Calculated properties

When CsCdInI$_4$ (P2$_1$/m, monoclinic) is calculated with r2SCAN+rVV10, the occupation n_5p per In atom is 1.0, the occupation n_5p per I atom is 5.5 and the occupied I 5p band center relative to the valence band maximum is -1.76 eV. When Rb$_3$InPu$_3$S$_8$ (R$\bar{3}$m, rhombohedral) is calculated with r2SCAN+rVV10, the occupation n_5f per Pu atom is 5.2, the Pu 5f-band center vs. E$_F$ (occupied states) is -1.32 eV, the occupation n_3p per S atom is 4.7 and the S 3p-band center vs. E$_F$ (occupied states) is -2.79 eV. We ran r2SCAN meta-GGA on L21 ScNi$_2$Sn and found that its occupation n_3d per Sc atom is 2.0, its Sc 3d-band center vs. E$_F$ (occupied states) is -2.56 eV, its occupation n_3d per Ni atom is 9.0, its Ni 3d-band center vs. E$_F$ (occupied states) is -1.94 eV, its occupation n_5s per Sn atom is 1.4 and its Sn 5s-band center vs. E$_F$ (occupied states) is -8.64 eV. We ran r2SCAN meta-GGA on Y$_2$Ni$_4$GaSn$_3$ (P$\bar{4}$m2, tetragonal) and found that its occupation n_4p per Ga atom is 2.4, its Ga 4p-band center vs. E$_F$ (occupied states) is -3.26 eV, its occupation n_5s per Sn atom is 1.4, its Sn 5s-band center vs. E$_F$ (occupied states) is -8.02 eV, its occupation n_5p per Sn atom is 3.0 and its Sn 5p-band center vs. E$_F$ (occupied states) is -3.15 eV. When La$_2$CoPd$_3$Ge$_4$ (P4mm, tetragonal) is calculated with r2SCAN meta-GGA, the occupation n_5d per La atom is 2.2, the La 5d-band center vs. E$_F$ (occupied states) is -2.61 eV, the occupation n_4f per La atom is 0.2, the La 4f-band center vs. E$_F$ (occupied states) is -1.94 eV, the occupation n_3d per Co atom is 8.0 and the Co 3d-band center vs. E$_F$ (occupied states) is -1.42 eV. We ran r2SCAN meta-GGA on Ba$_3$P$_3$O$_{10}$Cl (Pca2$_1$, orthorhombic) and found that its occupation n_5p per Ba atom is 6.0, its occupied Ba 5p band center relative to the valence band maximum is -10.07 eV, its occupation n_3p per P atom is 1.1, its occupied P 3p band center relative to the valence band maximum is -5.13 eV, its occupation n_2p per O atom is 5.1 and its occupied O 2p band center relative to the valence band maximum is -2.56 eV. When YZr$_3$Fe$_8$ (R3m, rhombohedral) is calculated with r2SCAN meta-GGA, the occupation n_4d per Y atom is 2.5, the Y 4d-band center vs. E$_F$ (occupied states) is -2.24 eV, the occupation n_4d per Zr atom is 3.1, the Zr 4d-band center vs. E$_F$ (occupied states) is -2.25 eV, the occupation n_3d per Fe atom is 6.7 and the Fe 3d-band center vs. E$_F$ (occupied states) is -2.48 eV. We ran r2SCAN+rVV10 on NiVTe$_2$ (Cmce, orthorhombic) and found that its occupation n_3d per Ni atom is 8.9, its Ni 3d-band center vs. E$_F$ (occupied states) is -2.24 eV, its occupation n_3d per V atom is 3.9, its V 3d-band center vs. E$_F$ (occupied states) is -1.84 eV, its occupation n_5s per Te atom is 1.8 and its Te 5s-band center vs. E$_F$ (occupied states) is -11.78 eV. We ran r2SCAN meta-GGA on KIn(SeO$_4$)$_2$ (R$\bar{3}$, rhombohedral) and found that its occupation n_4p per Se atom is 1.4, its occupied Se 4p band center relative to the valence band maximum is -5.07 eV, its occupation n_2p per O atom is 4.9 and its occupied O 2p band center relative to the valence band maximum is -1.98 eV. When BaAl$_2$Ge$_2$ (I4/mmm, tetragonal) is calculated with r2SCAN meta-GGA, the occupation n_4p per Ge atom is 3.5 and the Ge 4p-band center vs. E$_F$ (occupied states) is -2.60 eV. We ran r2SCAN meta-GGA on MnFe$_2$ (Cmcm, orthorhombic) and found that its occupation n_3d per Mn atom is 5.7, its Mn 3d-band center vs. E$_F$ (occupied states) is -2.44 eV, its occupation n_3d per Fe atom is 6.7 and its Fe 3d-band center vs. E$_F$ (occupied states) is -2.69 eV. When Ti$_5$NbCo$_4$ (P4/mmm, tetragonal) is calculated with r2SCAN meta-GGA, the occupation n_3d per Ti atom is 2.9, the Ti 3d-band center vs. E$_F$ (occupied states) is -2.18 eV, the occupation n_4d per Nb atom is 4.5, the Nb 4d-band center vs. E$_F$ (occupied states) is -1.86 eV, the occupation n_3d per Co atom is 7.8 and the Co 3d-band center vs. E$_F$ (occupied states) is -2.66 eV. When La6GaGe2 (Immm) is calculated with r2SCAN meta-GGA, the occupation n_5d per La atom is 2.1, the La 5d-band center vs. E$_F$ (occupied states) is -1.34 eV, the occupation n_4f per La atom is 0.1, the La 4f-band center vs. E$_F$ (occupied states) is -1.06 eV, the occupation n_4s per Ga atom is 1.2 and the Ga 4s-band center vs. E$_F$ (occupied states) is -5.76 eV. When CaPdZnGa (R3m, rhombohedral) is calculated with r2SCAN meta-GGA, the occupation n_4p per Ga atom is 3.0 and the Ga 4p-band center vs. E$_F$ (occupied states) is -2.52 eV. When AcScTeO$_6$ (P312, trigonal) is calculated with r2SCAN meta-GGA, the occupation n_5s per Te atom is 0.7, the occupied Te 5s band center relative to the valence band maximum is -8.42 eV, the occupation n_5p per Te atom is 1.2, the occupied Te 5p band center relative to the valence band maximum is -4.67 eV, the occupation n_2p per O atom is 4.9 and the occupied O 2p band center relative to the valence band maximum is -1.75 eV. We ran r2SCAN meta-GGA on VNi$_{14}$Ga (P4/mmm, tetragonal) and found that its occupation n_3d per V atom is 3.9, its V 3d-band center vs. E$_F$ (occupied states) is -2.68 eV, its occupation n_3d per Ni atom is 8.8, its Ni 3d-band center vs. E$_F$ (occupied states) is -2.28 eV, its occupation n_4s per Ga atom is 1.3 and its Ga 4s-band center vs. E$_F$ (occupied states) is -8.07 eV.